Task: estimate the rMGGAC result for ordered Mg0.75Hg0.25Te (P-43m) (at 8 GPa).
Answer: calculated band gap 2.44 eV

Q: What does an optimally tuned hybrid with spin-orbit coupling give for In3O3(BO3) (Cm)?
A: The calculated band gap is 3.85 eV.

Task: estimate the rev-vdW-DF2 result for GeTeH2 (Cm).
Answer: calculated band gap 1.73 eV

Task: estimate the DFT-HSE06 result for Sr2PdNpO6 (C2/m).
Answer: calculated band gap 2.58 eV